| Crystal | Space group | Method | Result |
|---|---|---|---|
| YBa2NbO6 | P4/mmm | r²SCAN | unit cell volume (Z = 1) 152.9 Å³ |
| MgCrC2O6 | C2/m | HSE06+D3 | unit cell volume 448.8 Å³; number of atoms in the cell 40; volume per atom 11.22 Å³ |
| Ti3Ni | Pm-3n | EAM (force field) | unit cell volume (Z = 2) 129.3 Å³; volume per atom 16.17 Å³ |
| NiInSn3 | C2/m | r²SCAN | unit cell volume 456.8 Å³; number of atoms in the cell 20 |
| HfSi3O8 | C2 | SevenNet-l3i5+D3(BJ) (machine-learned potential) | unit cell volume (Z = 2) 414.2 Å³; volume per atom 17.26 Å³ |
| PmTb2HoN4 | P2/m | r²SCAN | unit cell volume (Z = 1) 121.6 Å³ |
| CsTaF6 | P3m1 | PBE0 | unit cell volume (8 atoms) 191.1 Å³ |
| KNa2Nb3O9 | P3m1 | MACE-MPA-0 (machine-learned potential) | unit cell volume (15 atoms) 199.7 Å³; volume per atom 13.32 Å³ |
| Co3Si | Cmcm | r²SCAN | unit cell volume 167.8 Å³; number of formula units Z 4 |
| Sr2RhMnN | P4/mmm | GGA-PBEsol | unit cell volume (5 atoms) 107.8 Å³ |
| Sr2HfTiO6 | I4/m | PBEsol+U | unit cell volume 255.3 Å³; number of formula units Z 2 |
| Cs4Ce3PuSe8 | R-3m | r2SCAN+rVV10 | unit cell volume (hexagonal axes) 1663 Å³; number of atoms in the cell 48; volume per atom 34.64 Å³ |